DFT results

Calculations on barium iodide (space group Pa-3) (temperature: 600, bands: hse06, doping: 21) with Boltzmann transport with scattering in proportion to the density of states (r²SCAN's bands fitted to HSE06's, with spin-orbit coupling) yield an n-type Seebeck coefficient S (n = 10²¹ cm⁻³, T = 600 K, τ⁻¹ ∝ DOS) of 2 μV K⁻¹ and a Seebeck coefficient at 600 K and a hole concentration of 10²¹ cm⁻³ with a scattering rate proportional to the density of states of 58 μV K⁻¹.